Calculated properties

## LaFe₃Co₂ intermetallic [P6/mmm]
DFT (PBE) results
largest atomic moment: 2.52 μB
magnetisation: 1.27 T
size of the spin polarisation at Fermi level: 67 %
lead of parallel spins over the best other order: 82 meV per magnetic atom